First-principles data

trigonal Nb2Mo (P-3m1) was studied in PET-MAD-S 1.6 (machine-learned potential) (remark: without LO-TO splitting), where its highest zone-center phonon equals 169 cm-1. Within PBEsol, LiMgAs (F-43m) (at 20 GPa) (remark: without LO-TO splitting) is found to have a highest zone-center phonon of 450 cm-1.